First-principles data

trigonal BeS (space group P-3m1, trigonal) by r2SCAN+rVV10 => layer height h from lowest to highest nucleus 2.79 Å, relaxation strain of the exfoliated layer 0.0 %, basal spacing of the crystal 6.07 Å, minimum interatomic separation between neighbouring layers 3.85 Å
orthorhombic Ba4Pt (space group Cmce, orthorhombic) by r2SCAN+rVV10 => layer height h from lowest to highest nucleus 4.97 Å, basal spacing of the crystal 7.90 Å, minimum interatomic separation between neighbouring layers 4.61 Å
monoclinic Cu2HfSe3 (space group P2_1/m, monoclinic) by r2SCAN+rVV10 => layer height h from lowest to highest nucleus 3.44 Å, relaxation strain of the exfoliated layer 0.0 %, basal spacing of the crystal 6.25 Å, minimum interatomic separation between neighbouring layers 3.67 Å
rhombohedral SnP2Se3S3 (space group R3, rhombohedral) by r2SCAN+rVV10 => layer height h from lowest to highest nucleus 3.38 Å, relaxation strain of the exfoliated layer 0.2 %, basal spacing of the crystal 6.62 Å, minimum interatomic separation between neighbouring layers 3.74 Å
triclinic C16H10O10Zn2 (space group P-1, triclinic) by r2SCAN+rVV10 => layer height h from lowest to highest nucleus 11.32 Å, basal spacing of the crystal 11.65 Å, minimum interatomic separation between neighbouring layers 1.66 Å
monoclinic Pb(OH)Cl (space group C2/m, monoclinic) by r2SCAN+rVV10 => layer height h from lowest to highest nucleus 3.81 Å, basal spacing of the crystal 6.39 Å, minimum interatomic separation between neighbouring layers 3.41 Å
rhombohedral Hf3SbS8 (space group R-3m, rhombohedral) by r2SCAN+rVV10 => layer height h from lowest to highest nucleus 2.87 Å, relaxation strain of the exfoliated layer 0.0 %, basal spacing of the crystal 5.96 Å, minimum interatomic separation between neighbouring layers 3.72 Å